Calculated properties

Q: What does HSE06 + SOC give for n-type conduction in cubic ZrV2O7 [Pa-3]?
A: The Seebeck coefficient at 600 K (doping 1e+18 per cm³) is -663 μV/K, the Seebeck coefficient at 600 K (doping 1e+19 per cm³) is -465 μV/K, the Seebeck coefficient at 600 K (doping 1e+20 per cm³) is -271 μV/K and the Seebeck coefficient at 600 K (doping 1e+21 per cm³) is -105 μV/K.

Q: What does HSE06 + SOC give for hole transport in SrHfO3 [R-3c]?
A: The Seebeck coefficient at 600 K (doping 1e+18 per cm³) is 845 μV/K, the Seebeck coefficient at 600 K (doping 1e+19 per cm³) is 647 μV/K, the Seebeck coefficient at 600 K (doping 1e+20 per cm³) is 448 μV/K and the Seebeck coefficient at 600 K (doping 1e+21 per cm³) is 253 μV/K.

Q: What does r2SCAN + SOC give for n-type conduction in Al2(CN2)3 [R-3c]?
A: The Seebeck coefficient at 600 K (doping 1e+18 per cm³) is -590 μV/K, the Seebeck coefficient at 600 K (doping 1e+19 per cm³) is -393 μV/K, the Seebeck coefficient at 600 K (doping 1e+20 per cm³) is -205 μV/K and the Seebeck coefficient at 600 K (doping 1e+21 per cm³) is -76 μV/K.

Q: What does r2SCAN + SOC give for hole transport in δ-Mg(BH4)2?
A: The Seebeck coefficient at 600 K (doping 1e+18 per cm³) is 827 μV/K, the Seebeck coefficient at 600 K (doping 1e+19 per cm³) is 629 μV/K, the Seebeck coefficient at 600 K (doping 1e+20 per cm³) is 431 μV/K and the Seebeck coefficient at 600 K (doping 1e+21 per cm³) is 235 μV/K.

Q: What does HSE06 + SOC give for n-type conduction in SrCaTeSe [R3m]?
A: The Seebeck coefficient at 600 K (doping 1e+18 per cm³) is -573 μV/K, the Seebeck coefficient at 600 K (doping 1e+19 per cm³) is -376 μV/K, the Seebeck coefficient at 600 K (doping 1e+20 per cm³) is -188 μV/K and the Seebeck coefficient at 600 K (doping 1e+21 per cm³) is -57 μV/K.

Task: estimate the HSE06 + SOC result for hole transport in CuBSeS [I212121].
Answer: Seebeck coefficient at 600 K (doping 1e+18 per cm³) 642 μV/K, Seebeck coefficient at 600 K (doping 1e+19 per cm³) 446 μV/K, Seebeck coefficient at 600 K (doping 1e+20 per cm³) 270 μV/K and Seebeck coefficient at 600 K (doping 1e+21 per cm³) 137 μV/K

Q: What does HSE06 + SOC give for n-type conduction in Bi2S3 [R-3c]?
A: The Seebeck coefficient at 600 K (doping 1e+18 per cm³) is -682 μV/K, the Seebeck coefficient at 600 K (doping 1e+19 per cm³) is -487 μV/K, the Seebeck coefficient at 600 K (doping 1e+20 per cm³) is -290 μV/K and the Seebeck coefficient at 600 K (doping 1e+21 per cm³) is -106 μV/K.

Q: What does r2SCAN + SOC give for hole transport in Mg2Al2Te2Se3 [P-3m1]?
A: The Seebeck coefficient at 600 K (doping 1e+18 per cm³) is 621 μV/K, the Seebeck coefficient at 600 K (doping 1e+19 per cm³) is 425 μV/K, the Seebeck coefficient at 600 K (doping 1e+20 per cm³) is 245 μV/K and the Seebeck coefficient at 600 K (doping 1e+21 per cm³) is 112 μV/K.

Q: What does HSE06 + SOC give for n-type conduction in BaBi2O4 [R-3m]?
A: The Seebeck coefficient at 600 K (doping 1e+18 per cm³) is -780 μV/K, the Seebeck coefficient at 600 K (doping 1e+19 per cm³) is -582 μV/K, the Seebeck coefficient at 600 K (doping 1e+20 per cm³) is -384 μV/K and the Seebeck coefficient at 600 K (doping 1e+21 per cm³) is -186 μV/K.

Task: estimate the r2SCAN + SOC result for hole transport in Sr2WO5 [Pnma].
Answer: Seebeck coefficient at 600 K (doping 1e+18 per cm³) 805 μV/K, Seebeck coefficient at 600 K (doping 1e+19 per cm³) 606 μV/K, Seebeck coefficient at 600 K (doping 1e+20 per cm³) 409 μV/K and Seebeck coefficient at 600 K (doping 1e+21 per cm³) 215 μV/K

Q: What does HSE06 + SOC give for hole transport in RbAg3S2 [C2/m]?
A: The Seebeck coefficient at 600 K (doping 1e+18 per cm³) is 652 μV/K, the Seebeck coefficient at 600 K (doping 1e+19 per cm³) is 454 μV/K, the Seebeck coefficient at 600 K (doping 1e+20 per cm³) is 260 μV/K and the Seebeck coefficient at 600 K (doping 1e+21 per cm³) is 94 μV/K.

Task: estimate the r2SCAN + SOC result for electrons in zinc-blende GeSi [F-43m] (remark: The undoped crystal's own electrons and holes change the coefficient by 10 μV/K or more up to 10¹⁹ per cm³ at 900 K, and the second set's often at heavier doping and lower temperature too. Those values hang on the gap, and on giving electrons and holes the same relaxation time. r2SCAN usually makes a gap too narrow. HSE06 gives these bands a gap of 1.04 eV).
Answer: Seebeck coefficient at 600 K (doping 1e+18 per cm³) -598 μV/K, Seebeck coefficient at 600 K (doping 1e+19 per cm³) -405 μV/K, Seebeck coefficient at 600 K (doping 1e+20 per cm³) -214 μV/K and Seebeck coefficient at 600 K (doping 1e+21 per cm³) -78 μV/K

Task: estimate the HSE06 + SOC result for holes in LiNbO2 [R3m].
Answer: Seebeck coefficient at 600 K (doping 1e+18 per cm³) 542 μV/K, Seebeck coefficient at 600 K (doping 1e+19 per cm³) 346 μV/K, Seebeck coefficient at 600 K (doping 1e+20 per cm³) 163 μV/K and Seebeck coefficient at 600 K (doping 1e+21 per cm³) 62 μV/K

Q: What does r2SCAN + SOC give for hole transport in LiInSi2O6 [C2/c] (remark: The holes are so heavy that they may hop rather than move in bands, which the calculation assumes)?
A: The Seebeck coefficient at 600 K (doping 1e+18 per cm³) is 800 μV/K, the Seebeck coefficient at 600 K (doping 1e+19 per cm³) is 601 μV/K, the Seebeck coefficient at 600 K (doping 1e+20 per cm³) is 403 μV/K and the Seebeck coefficient at 600 K (doping 1e+21 per cm³) is 207 μV/K.

Task: estimate the r2SCAN + SOC result for hole transport in scheelite-type RbReO4 (remark: The holes are so heavy that they may hop rather than move in bands, which the calculation assumes).
Answer: Seebeck coefficient at 600 K (doping 1e+18 per cm³) 880 μV/K, Seebeck coefficient at 600 K (doping 1e+19 per cm³) 681 μV/K, Seebeck coefficient at 600 K (doping 1e+20 per cm³) 483 μV/K and Seebeck coefficient at 600 K (doping 1e+21 per cm³) 285 μV/K

Q: What does r2SCAN + SOC give for hole transport in Hg(NH2)Cl [Pmma]?
A: The Seebeck coefficient at 600 K (doping 1e+18 per cm³) is 694 μV/K, the Seebeck coefficient at 600 K (doping 1e+19 per cm³) is 496 μV/K, the Seebeck coefficient at 600 K (doping 1e+20 per cm³) is 301 μV/K and the Seebeck coefficient at 600 K (doping 1e+21 per cm³) is 128 μV/K.